DFT results

With r²SCAN with HSE06 band edges, we obtain for O on N's site in Ho2Si4CN6 (P21/c) (site 4e at 0.26 0.53 0.78) (remark: 4f levels left out) a (-/+) defect level above the top of the valence band of 3.51 eV and a (-/+) defect level below the bottom of the conduction band of 0.91 eV.